r2SCAN with spin–orbit coupling gives hole-type charge carriers in Ag₂SiS₃ (Cc, No. 9) a Seebeck coefficient at 900 K (doping 1e+18 per cm³) of 802 μV/K, a Seebeck coefficient at 900 K (doping 1e+19 per cm³) of 604 μV/K, a Seebeck coefficient at 900 K (doping 1e+20 per cm³) of 405 μV/K and a Seebeck coefficient at 900 K (doping 1e+21 per cm³) of 206 μV/K.